hafnium titanium carbide HfTiC (R3m)
functional: PBEsol
unit-cell volume (hexagonal axes): 129.7 Å³
number of atoms in the cell: 9

PbAuF8 (C2/m)
functional: r²SCAN
unit-cell volume (20 atoms): 291.4 Å³

Ba$_2$BO$_3$Cl (P$\bar{3}$m1)
functional: HISS+SOC
cell volume: 277.3 Å³
number of atoms in the cell: 14

MnCo5Pt2 (I4/mmm)
functional: PBEsol
volume of the unit cell: 190.2 Å³
number of formula units Z: 2

Au-Sn compound AuSn$_2$ (Pbca)
functional: r²SCAN
unit cell volume (24 atoms): 591.5 Å³

MnIrSn (F-43m)
functional: HSE06+D3
cell volume V (12 atoms): 226.4 Å³

cesium silver mercury fluoride Cs$_3$Ag$_2$HgF$_9$ (P$\bar{3}$m1)
functional: r²SCAN
volume of the conventional unit cell: 269.2 Å³
number of formula units Z: 1
volume per atom: 17.95 Å³

barium zirconium titanium oxide Ba$_3$ZrTi$_2$O$_9$ (Cmmm)
functional: MACE-MPA-0 (machine-learned potential)
unit cell volume (30 atoms): 416.1 Å³

tin silicide SnSi$_5$ (R32)
functional: PET-OMat-S (machine-learned potential)
conventional cell volume (hexagonal axes): 808.9 Å³
number of atoms in the cell: 36

vanadium iron beryllium phosphide V$_2$FeBeP$_2$ (P$\bar{4}$m2)
functional: r2SCAN+rVV10
unit cell volume: 65.40 Å³
number of atoms in the cell: 6

Hf-Co-Cu compound Hf$_2$CoCu (Fm$\bar{3}$m)
functional: r2SCAN+rVV10
unit cell volume (Z = 4): 252.9 Å³
volume per atom: 15.81 Å³

Fe2NdGe2 (I4/mmm, tetragonal)
functional: r²SCAN
conventional cell volume: 175.6 Å³
number of formula units Z: 2

Rb5BrI4 (I4/mmm)
functional: r²SCAN
unit-cell volume: 979.4 Å³
number of formula units Z: 2

InB$_5$N$_6$ (P$\bar{6}$2m)
functional: LDA
conventional cell volume (12 atoms): 117.4 Å³

copper iridium oxide CuIr$_{24}$O$_{52}$ (C2/m)
functional: r²SCAN
unit cell volume: 1729 Å³
number of atoms in the cell: 154

SrSn3O4 (P-62c)
functional: r²SCAN
unit cell volume: 290.9 Å³
number of atoms in the cell: 16
volume per atom: 18.18 Å³